DFT results

AlSm2Ge3 (Pnma) / r2SCAN / modulus of elasticity in shear 44 GPa
hafnium triselenide (P21/m), (001) plane strained biaxially by -1% / r²SCAN+D3(BJ) / absorption edge at α = 10 μm⁻¹ 1.708 eV / reflectivity at 589 nm 33.89 % / n(589 nm) 3.513 / Im(ñ) at 589 nm 0.943 / n(193 nm) 1.870 / Im(ñ) at 193 nm 2.171